Simulation summary

DFT-r2SCAN predicts that Ti2Ta2Nb5 (P-1) has a states at the Fermi level per eV per atom of its element (Ti 3d) of 1.66, a states at the Fermi level per eV per atom of its element (Ta 5d) of 1.08 and a states at the Fermi level per eV per atom of its element (Nb 4d) of 1.11.
DFT-r2SCAN predicts that molybdenum dinitride (P63/mmc) (at T = 600 K) has a cubic forces at classical thermal displacements percent of harmonic of 14, a four phonon percent of heat carrying phonons scattering of 2 and a tunnelling percent of conductivity of 0.00.
DFT-r2SCAN gives Ti5Ni3 (I4/mcm) a permittivity at 633 nm (ε1) of 0.85 and a permittivity at 633 nm (ε2) of 22.
DFT-r2SCAN predicts that AgGaAl2 (C2/c) has a colour CIELAB (L*) of 91, a colour CIELAB (a*) of 1, a colour CIELAB (b*) of -1 and a colour CIELAB (C*) of 1.